C₈H₁₆Br₂S₂Se (C2/c, monoclinic); r2SCAN+rVV10; distance to the convex hull 35 meV/atom; E_coh 3.99 eV/atom; ρ 2.20 g/cc
RbK2Rh3F12 (R-3m); r²SCAN; distance to the convex hull 26 meV/atom; E_coh 3.88 eV/atom; ρ 4.07 g/cc
Ba₃AlHO₄ (Pnma, orthorhombic); r²SCAN; distance to the convex hull 0.0 meV/atom; E_coh 5.31 eV/atom; ρ 5.39 g/cc
Ba₂AlSbSe₅ (Cmc2₁, orthorhombic); r2SCAN+rVV10; distance to the convex hull 13 meV/atom; E_coh 4.21 eV/atom; ρ 5.17 g/cc; DFT+SOC formation energy -1.480 eV/atom
ZnN₂F₂ (P3̄m1, trigonal); r2SCAN+rVV10; distance to the convex hull 75 meV/atom; E_coh 4.12 eV/atom; ρ 3.21 g/cc
V₂O₃ (Iba2, orthorhombic); r2SCAN+U; distance to the convex hull 0.0 meV/atom; ρ 4.78 g/cc [expt.: V2O3 (R-3c): density 4.87 g/cm³ (293 K)]
Hf₂ON₂ (P1, triclinic); r²SCAN; distance to the convex hull 0.0 meV/atom; E_coh 7.50 eV/atom; ρ 10.5 g/cc; DFT+SOC formation energy -2.465 eV/atom
KFe4HC13O13 (Cc); r2SCAN+rVV10; distance to the convex hull 396 meV/atom; E_coh 5.73 eV/atom; ρ 2.36 g/cc
Cs₂RbCmF₆ (Fm3̄m, cubic); r²SCAN; distance to the convex hull 37 meV/atom; E_coh 4.54 eV/atom; ρ 4.97 g/cc; net magnetic moment 7 μB per formula unit; DFT+SOC formation energy -3.414 eV/atom
Gd₃OsO₇ (Amm2, orthorhombic); r²SCAN; distance to the convex hull 0.0 meV/atom; E_coh 6.62 eV/atom; ρ 8.79 g/cc; DFT+SOC formation energy -2.975 eV/atom
NaFeF₄ (P2₁/c, monoclinic); r2SCAN+U; distance to the convex hull 0.0 meV/atom; ρ 3.35 g/cc [expt.: density 3.28 g/cm³ (NaNbO2F2 type, single crystal, measured density)]
FeC₆O₃SCl₂ (P1̄, triclinic); r2SCAN+rVV10; distance to the convex hull 342 meV/atom; E_coh 5.45 eV/atom; ρ 2.15 g/cc
VS (P6₃/mmc, hexagonal); r²SCAN; distance to the convex hull 0.0 meV/atom; E_coh 5.13 eV/atom; ρ 4.40 g/cc [expt.: density 4.89 g/cm³ (hexagonal, theoretical density)]
MgZrSe2 (P63/mmc); r²SCAN; distance to the convex hull 82 meV/atom; E_coh 4.55 eV/atom; ρ 5.60 g/cc
C₇H₁₀NO₆P (P1̄, triclinic); r2SCAN+rVV10; distance to the convex hull 128 meV/atom; E_coh 4.86 eV/atom; ρ 1.74 g/cc
K₃MnBr₅ (I4/mcm, tetragonal); r2SCAN+U+rVV10; distance to the convex hull 33 meV/atom; ρ 3.33 g/cc
cubic SrF₂ (Fm3̄m, cubic); r²SCAN; distance to the convex hull 0.0 meV/atom; E_coh 5.42 eV/atom; ρ 4.30 g/cc [expt.: cohesive energy 5.3 eV per atom, density 4.24 g/cm³ (fluorite)]
ZnMoF₆ (P3̄1c, trigonal); r2SCAN+U; distance to the convex hull 6 meV/atom; ρ 4.45 g/cc
ordered Rb₀.₅K₀.₅InTe₂ (I422, tetragonal); r2SCAN+rVV10; distance to the convex hull 2 meV/atom; E_coh 3.02 eV/atom; ρ 5.13 g/cc; DFT+SOC formation energy -0.882 eV/atom
Rb₂MgAt₄ (I4/mmm, tetragonal); r2SCAN+rVV10; distance to the convex hull 46 meV/atom; ρ 5.29 g/cc; DFT+SOC formation energy -1.111 eV/atom
Na₂ScTiS₄ (P2/m, monoclinic); r²SCAN; distance to the convex hull 17 meV/atom; E_coh 4.63 eV/atom; ρ 2.86 g/cc
Cr₂Am(P₂O₇)₂ (P1̄, triclinic); r2SCAN+U; distance to the convex hull 25 meV/atom; ρ 4.33 g/cc; DFT+SOC formation energy -2.580 eV/atom
olshanskyite (Ca₂[B₃O₃(OH)₆](OH)·3H₂O); r²SCAN; distance to the convex hull 2 meV/atom; E_coh 4.68 eV/atom; ρ 2.25 g/cc
Ta₂WO₆ (P4₂/mnm, tetragonal); r2SCAN+U; distance to the convex hull 150 meV/atom; ρ 9.98 g/cc
Rb₂Li₂ThTe₄ (C2/m, monoclinic); r2SCAN+rVV10; distance to the convex hull 0.0 meV/atom; E_coh 3.75 eV/atom; ρ 5.00 g/cc; DFT+SOC formation energy -1.382 eV/atom
Na₃TeF (Pm3̄m, cubic); r²SCAN; distance to the convex hull 0.0 meV/atom; E_coh 3.13 eV/atom; ρ 3.52 g/cc; DFT+SOC formation energy -1.855 eV/atom
AgPuF₅ (C2/c, monoclinic); r2SCAN+U; distance to the convex hull 104 meV/atom; ρ 7.38 g/cc
CsTl2PaBr8 (P2/m); r2SCAN+rVV10; distance to the convex hull 82 meV/atom; E_coh 3.45 eV/atom; ρ 5.12 g/cc; DFT+SOC formation energy -1.409 eV/atom
LuCl3 (R-3); r2SCAN+rVV10; distance to the convex hull 0.0 meV/atom; E_coh 4.75 eV/atom; ρ 4.16 g/cc [expt.: LuCl3 (C2/m): density 3.98 g/cm³ (given as specific gravity)]
H₂TeO₄ (Pc, monoclinic); r2SCAN+rVV10; distance to the convex hull 7 meV/atom; E_coh 3.70 eV/atom; ρ 4.83 g/cc; DFT+SOC formation energy -1.035 eV/atom
BaHgUBr₆ (P3̄1c, trigonal); r2SCAN+rVV10; distance to the convex hull 132 meV/atom; E_coh 3.60 eV/atom; ρ 4.69 g/cc; DFT+SOC formation energy -1.584 eV/atom
PuBrCl2 (Cc); r2SCAN+U; distance to the convex hull 52 meV/atom; ρ 4.72 g/cc